Computed values

compound & symmetry & method & result \\
\hline
VMgF$_6$ & C2 & r2SCAN+U & first-neighbor distance r(V–F) 1.83 Å; first-neighbor distance r(Mg–F) 1.98 Å \\
PdSc$_2$Si$_3$ & P6/mmm & r2SCAN meta-GGA & shortest Si–Si bond length 2.29 Å; first-neighbor distance r(Pd–Si) 2.32 Å; first-neighbor distance r(Sc–Si) 2.96 Å; first-neighbor distance r(Sc–Pd) 2.97 Å \\
CsTaWO6 & Imma & r2SCAN meta-GGA & first-neighbor distance r(W–O) 1.90 Å; first-neighbor distance r(Ta–O) 1.96 Å; first-neighbor distance r(Cs–O) 3.21 Å \\
Ba2InTaO6 & Fm-3m & r2SCAN meta-GGA & first-neighbor distance r(Ta–O) 1.99 Å; first-neighbor distance r(In–O) 2.16 Å; first-neighbor distance r(Ba–O) 2.94 Å \\
RhF$_3$ & R$\bar{3}$c & r2SCAN meta-GGA & first-neighbor distance r(Rh–F) 1.98 Å \\
Au$_4$Ti & I4/m & r2SCAN meta-GGA & shortest Au–Au bond length 2.81 Å; first-neighbor distance r(Ti–Au) 2.85 Å \\
MgRbHF$_2$ & P4/mmm & r2SCAN meta-GGA & first-neighbor distance r(Mg–H) 2.03 Å; first-neighbor distance r(Mg–F) 2.04 Å; first-neighbor distance r(Rb–F) 2.88 Å \\
Ce$_4$CmO$_9$ & Imm2 & r2SCAN+U & first-neighbor distance r(Ce–O) 2.25 Å; shortest Cm–O bond length 2.28 Å \\
Zn$_2$Cu$_4$La & I4/mmm & r2SCAN meta-GGA & shortest Cu–Cu bond length 2.45 Å; shortest Zn–Zn bond length 2.55 Å; first-neighbor distance r(La–Cu) 2.85 Å \\
Fe5CoPt2 & I4/mmm & r2SCAN meta-GGA & first-neighbor distance r(Fe–Co) 2.58 Å; shortest Fe–Fe bond length 2.58 Å; first-neighbor distance r(Fe–Pt) 2.58 Å \\
C$_{18}$H$_{16}$IS$_8$ & P$\bar{1}$ & r2SCAN+rVV10 & first-neighbor distance r(C–H) 1.08 Å; shortest C–C bond length 1.34 Å; first-neighbor distance r(C–S) 1.72 Å; first-neighbor distance r(H–I) 2.69 Å \\
Zr$_5$Te$_4$ & I4/m & r2SCAN meta-GGA & first-neighbor distance r(Zr–Te) 2.94 Å \\